r²SCAN run on monoclinic Ni9Au2O13 [#10] finished: unit cell volume (48 atoms) = 527.0 Å³
PET-MAD-S 1.6+D3(BJ) (machine-learned potential) run on InGaSSe [Pmn21] finished: volume of the conventional unit cell = 190.1 Å³, number of atoms in the cell = 8, volume per atom = 23.77 Å³
rev-vdW-DF2 run on tetragonal Rb2TlScCl6 [#123] finished: cell volume = 326.6 Å³, number of formula units Z = 1, volume per atom = 32.66 Å³
r2SCAN+rVV10 run on rhombohedral Al19O24 [#148] finished: conventional cell volume (hexagonal axes, 129 atoms) = 1179 Å³
HISS run on monoclinic Ag2In2TeSe3 [#5] finished: unit cell volume = 468.0 Å³, number of formula units Z = 2
r2SCAN+rVV10 run on rhombohedral In2Pb4Sn [#166] finished: cell volume V (hexagonal axes, 21 atoms) = 603.3 Å³
PET-MAD-S 1.6 (machine-learned potential) run on orthorhombic Hf2SeS [#44] finished: conventional cell volume = 145.2 Å³, number of formula units Z = 2, volume per atom = 18.15 Å³
r²SCAN run on YAlB2O6 [C2/c] finished: volume of the unit cell (Z = 4) = 344.8 Å³
PBEsol run on monoclinic Pt4NiPd3Si8 [#6] finished: conventional cell volume = 230.4 Å³, number of atoms in the cell = 16, volume per atom = 14.40 Å³
optB86b-vdW run on orthorhombic Ta2TiN3 [#38] finished: cell volume V = 125.8 Å³, number of formula units Z = 2, volume per atom = 10.48 Å³
PBEsol run on rhombohedral InGa2BAs4 [#160] finished: unit cell volume (hexagonal axes) = 521.1 Å³, number of formula units Z = 3
r²SCAN run on Fe3Al2Si3 [P-1] finished: unit cell volume (Z = 2) = 191.4 Å³